When amorphous AlHfTaOx (Al:Hf:Ta = 54:32:14) is calculated with r2SCAN+rVV10 (remark: a learned potential made the glass; this method failed its lab check; its conductivities tend to be low), the AF thermal conductivity at 100 K is 0.367 W m-1 K-1, the AF thermal conductivity at 150 K is 0.545 W m-1 K-1, the AF thermal conductivity at 200 K is 0.686 W m-1 K-1, the AF thermal conductivity at 250 K is 0.793 W m-1 K-1, the AF thermal conductivity at 400 K is 0.978 W m-1 K-1 and the AF thermal conductivity at 500 K is 1.04 W m-1 K-1.
When AgGaI4O12 [P-1, No. 2] is calculated with r2SCAN+rVV10, the second-order elastic constant C11 is 65.4 GPa, the second-order elastic constant C12 is 22.8 GPa, the second-order elastic constant C13 is 37.7 GPa, the second-order elastic constant C22 is 77.3 GPa, the second-order elastic constant C23 is 28.1 GPa and the second-order elastic constant C33 is 107 GPa.
We ran r2SCAN with spin–orbit coupling on CdP4Si2Zn [I-4, No. 82] and found that its conductivity-to-relaxation-time ratio (undoped, a direction, 900 K) is 0.00026 ×10¹⁸ per Ω m s and its intrinsic c-axis conductivity per unit relaxation time (σc/τ) at T = 900 K is 0.00023 ×10¹⁸ per Ω m s.
When a TiW(110) [Fd-3m] [bcc (110)] contact to Ca3GeO(001) [Imma] is calculated with r2SCAN+rVV10 with HSE06 band edges (remark: this method failed a lab check: a barrier's change between two metals on one substrate), the Ec − EF at the interface is 0.92 eV and the EF − Ev at the interface is -0.31 eV.
When F4LiLu [I41/a, No. 88] is calculated with r²SCAN, the calculated direct band gap is 8.07 eV. Experimentally, it has a band gap of 11.0 eV (scheelite).
We ran B3LYP on B2 RhY and found that its net magnetic moment μ is 0.00 μB/atom.
When Pd2TaZn [P4/mmm, No. 123] is calculated with HISS, the lowest optical phonon frequency at Γ (imaginary shown as negative) is 114.8 cm^-1.
When Ba4O12Ru3Sm [Cm, No. 8] is calculated with r²SCAN, the me* (DOS) is 3.9 m₀, the effective DOS Nc (T = 300 K) is 1.9e+20 per cm³, the CB1–CB2 separation within the CBM spin channel is 0.03 eV, the hole effective mass mh* is 13 m₀, the hole density-of-states effective mass is 6.6 m₀ and the effective density of states for holes at T = 300 K is 4.2e+20 per cm³.
We ran r²SCAN on Sn2TbZn [P4/nmm, No. 129] and found that its Sn 5p orbital occupancy per atom is 2.9 and its DOS-weighted average of E − EF over occupied Sn 5p states is -2.67 eV.
We ran r²SCAN on GeHfRu [Pnma, No. 62] ((100) biaxial strain, ε = -1%) and found that its d_max from Ru to its first coordination shell is 2.505 Å and its perpendicular strain ε⊥ along the (100) normal is 0.851 %.
We ran r²SCAN on Al8Cu4Th [I4/mmm, No. 139] and found that its heat of formation is -0.30 eV per atom.
When AuS3SnY [Cmcm, No. 63] is calculated with r²SCAN, the heat of formation is -1.16 eV per atom.
When AlAuGeSe4 [I-4, No. 82] is calculated with PET-OMAD-S (machine-learned potential), the B0 is 38 GPa.
We ran r²SCAN on Sc2AgSe [Cmcm] and found that its electric field gradient Vzz at Ag is -11.8 ×10²¹ V/m², its silver electric field gradient (EFG) asymmetry parameter is 0.15, its electric field gradient Vzz at Se is -2.56 ×10²¹ V/m² and its selenium electric field gradient (EFG) asymmetry parameter is 0.95.
When LaSn [Cmcm] is calculated with r²SCAN, the volume is 32.3 Å^3/atom.
We ran r²SCAN on double perovskite Ca2O6ScTa and found that its cohesive energy per atom with spin-orbit coupling (SOC) is 6.77 eV per atom.
We ran r²SCAN on YCm5N6 [C2/m, No. 12] and found that its site-resolved magnetic moment (Y) is 0.06 μ_B.
We ran HSE on conduction-band electrons in CuPbPr [P63/mmc, No. 194] and found that its largest ratio of power factor to scattering time at 300 K is 1.8 ×10¹⁰ W/(m K² s), its largest ratio of power factor to scattering time at 600 K is 4.6 ×10¹⁰ W/(m K² s) and its largest ratio of power factor to scattering time at 900 K is 7.9 ×10¹⁰ W/(m K² s).
When Al2N5Sc3 [R-3m, No. 166] ((0001) biaxial strain, ε = +2%) is calculated with HSE, the lowest optical phonon frequency at Γ (imaginary shown as negative) is 121.3 cm^-1.
When holes in the valence band of BaBi2CaMg [Cmc21, No. 36] is calculated with HSE06 with spin–orbit coupling, the thermoelectric power (TEP) at 900 K with doping of 1e+19 per cubic centimetre is 75 μV K⁻¹ and the thermoelectric power (TEP) at 900 K with doping of 1e+20 per cubic centimetre is 126 μV K⁻¹.
When electrons in AgCuIn2Se4 [I-42m] is calculated with HSE06 with spin–orbit coupling, the largest ratio of power factor to scattering time at 300 K is 1.1 ×10¹⁰ W/(m K² s), the largest ratio of power factor to scattering time at 600 K is 3.0 ×10¹⁰ W/(m K² s) and the largest ratio of power factor to scattering time at 900 K is 5.6 ×10¹⁰ W/(m K² s).
When Hf3O3N2 [Cmcm] is calculated with r²SCAN, the frequency ω of the strongest infrared-active mode is 449 cm^-1, the integrated intensity of the strongest infrared absorption band is 4058 km/mol, the total IR intensity is 11293 km/mol and the max. polar LO freq. is 780 cm^-1.
We ran r²SCAN on Ag2InY5 [I4/mcm, No. 140] and found that its In 5p orbital occupancy per atom is 2.8 and its DOS-weighted average of E − EF over occupied In 5p states is -1.52 eV.
When C16H14N8S2 [P21/c] is calculated with r2SCAN+rVV10, the heat of formation is 0.10 eV per atom.